Simulation summary

compound; symmetry; system; method; Em (Cu_i, lowest-barrier path, HSE06) [eV]
Y4Hf3N8; #213; ion: Cu, by: interstitial, directions: 1; HSE06 (on a learned potential's structures, which DFT didn't relax again where its forces were small, with any size correction from that potential's own relaxations, and in HSE06's lattice); 3.83